1. CaMgZn2Al (I-4m2), -1.5% biaxial strain in the (001) plane: SOGGA (remark: without LO-TO splitting) highest phonon wavenumber at q = 0 (without LO–TO splitting) 291 cm-1
2. monoclinic Ti2Ni3 (C2/m), fixed Ti2Pt3 cell: SevenNet-l3i5 (machine-learned potential) (remark: without LO-TO splitting) highest phonon wavenumber at q = 0 (without LO–TO splitting) 193 cm-1
3. cubic Co3Si (Pm-3m), -0.75% equibiaxial strain in (111): SevenNet-l3i5 (machine-learned potential) (remark: without LO-TO splitting) highest phonon wavenumber at q = 0 (without LO–TO splitting) 306 cm-1
4. PdPtSi (F-43m): GGA-PBEsol (remark: without LO-TO splitting) highest phonon wavenumber at q = 0 (without LO–TO splitting) 334 cm-1
5. orthorhombic ScNbIr2Bi2 (Pmn21): r²SCAN (remark: without LO-TO splitting) highest phonon wavenumber at q = 0 (without LO–TO splitting) 244 cm-1
6. Ga5AlN4P2 (P3m1): PET-MAD-S 1.6 (machine-learned potential) (remark: without LO-TO splitting) highest phonon wavenumber at q = 0 (without LO–TO splitting) 680 cm-1
7. hexagonal NbPdSi (P-62m): GGA-PBEsol (remark: without LO-TO splitting) highest phonon wavenumber at q = 0 (without LO–TO splitting) 377 cm-1
8. orthorhombic AuAgCu (Imm2): SevenNet-l3i5 (machine-learned potential) (remark: doubtful: it relaxed to a cell whose proportions differ from the given one's by over 8%; without LO-TO splitting) highest phonon wavenumber at q = 0 (without LO–TO splitting) 156 cm-1
9. cubic Ca2Ta2O7 (Fd-3m), uniaxial strain ε = -1.5% along [111]: GGA-PBEsol (remark: without LO-TO splitting) highest phonon wavenumber at q = 0 (without LO–TO splitting) 921 cm-1
10. rhombohedral In5Al2As4Sb3 (R3m): SevenNet-l3i5 (machine-learned potential) (remark: without LO-TO splitting) highest phonon wavenumber at q = 0 (without LO–TO splitting) 325 cm-1
11. Mo2FeB2 (P4/mbm): r²SCAN (remark: without LO-TO splitting) highest phonon wavenumber at q = 0 (without LO–TO splitting) 745 cm-1
12. trigonal AlSiCN (P3m1), +3% equibiaxial strain in (11-20): r²SCAN (remark: without LO-TO splitting) highest phonon wavenumber at q = 0 (without LO–TO splitting) 775 cm-1